Simulation summary

Compound	Space group	Case	Functional	Remark	Result
ordered Mg0.2Hg0.8Se(100)	I-4m2, no. 119	film 8.7 angstroms in thickness	r²SCAN	-	E_vac − E_VBM 5.7 eV
Li4Mn(BO3)2	Pnnm, no. 58	-	r2SCAN+U	-	shortest B–O distance 1.36 Å; shortest Li–O distance 1.88 Å; shortest Mn–O distance 2.19 Å
Ba3Ir/a-ZrO2 interface	-	-	r2SCAN with HSE06 band edges	a learned potential made the glass; doubtful	p-type Schottky barrier height 4.35 eV
IrBiSb	P21/c	-	r²SCAN	-	volume per atom 24 Å³ per atom